crystal, space group, case, method, remark, weighted surface energy of the Wulff shape [J m-2], area fraction of the dominant facet family in the Wulff shape [%], Wulff shape flatness, equilibrium crystal shape (ECS) elongation, equilibrium crystal shape (ECS) sphericity Ψ, 5 nm particle formation energy [eV atom⁻¹]
Ra4Bi3 intermetallic, I-43d, face: (1 0 0), r²SCAN+rVV10, with most of the surface rearranged, 0.48, 58, 1, 1, 0.93, -0.853
ScNi3Ga2 intermetallic, C2/m, -, r2SCAN meta-GGA, -, 1.612, 27, 1.18, 1.03, 0.93, -0.357